formula, symmetry, functional, remark, magnetic moment [μB/formula unit]
LaNiPt, P-6m2, r2SCAN, -, 0.00
KLiBa2Ag2Te6, Pmmn, r2SCAN+rVV10, -, 0.00
Ni3AlSn, Pm, r2SCAN, -, 0.00
Ta2Mn3Al, P4/mmm, vdW-DF-C09, another spin order may be lower, 2.12
Ti3Ta3B4, Amm2, r2SCAN, -, 0.44
Cr5Te4Se4, C2/m, r2SCAN, -, 14.28
Zn3O2Se, Cc, r2SCAN+rVV10, -, 0.00
Eu2Ag12As7, P-6, PBE+U, another spin order may be lower, 13.90